Simulation summary

## SnPb₃Se₄ [#65]
PET-OMat-S (machine-learned potential) results
conventional cell volume: 471.7 Å³
number of atoms in the cell: 16

## C₂₀H₂₅NO₅ [#1]
r²SCAN+rVV10 results
conventional cell volume: 419.2 Å³
number of formula units Z: 1

## MoZrSi₂ [#26]
HSE06 hybrid DFT results
volume of the conventional unit cell (Z = 2): 124.9 Å³

## CdI2-type hafnium(IV) telluride
optB88-vdW results
conventional cell volume (Z = 1): 93.95 Å³

## Sn₂Pb₂SeTe₃ [#65]
r2SCAN meta-GGA results
conventional cell volume: 517.6 Å³
number of formula units Z: 2

## stannite Cu2ZnGeSe4 [I-42m]
OFR2 results
unit cell volume: 341.4 Å³
number of formula units Z: 2

## Ni₂MnSc₃ [#123]
r2SCAN meta-GGA results
unit cell volume (Z = 1): 100.9 Å³

## ZrCoGe [P4/nmm]
MACE-MPA-0 (machine-learned potential) results
unit-cell volume: 95.14 Å³
number of formula units Z: 2
volume per atom: 15.86 Å³

## zinc blende mercury(II) telluride
PET-MAD-S 1.6 (machine-learned potential) results
cell volume V: 284.8 Å³
number of formula units Z: 4

## Li₂Cs₂SeTe [#99]
r2SCAN meta-GGA results
cell volume (6 atoms): 193.2 Å³
volume per atom: 32.20 Å³

## Ga₇Hf [#225]
r²SCAN+SOC results
volume of the unit cell (Z = 4): 555.9 Å³

## Cu3S2 [R32]
r2SCAN meta-GGA results
unit cell volume (hexagonal axes): 226.6 Å³
number of atoms in the cell: 15